Formula, Space group, Theory, Plasma energy ħω_p [eV], Root mean square (RMS) electron velocity on the Fermi surface [×10⁵ m/s], ρλ [×10⁻¹⁶ Ω m²], Minimum plasma frequency [eV], Largest principal value of ωp [eV], Resistivity scaling figure of merit ρλ for the best axis [×10⁻¹⁶ Ω m²]
PtMg2Si2, "P4/mbm, No. 127", r²SCAN, 3.95, 5.86, 20.5, 2.80, 5.57, 10.5
Ca2Pd5Zn2Ga, P4/mbm, r²SCAN, 4.31, 6.47, 18.1, 3.63, 5.43, 12.5